Computed values

We ran r2SCAN on SrMn2B6 (Immm) and found that its formation energy is -0.4 eV per atom.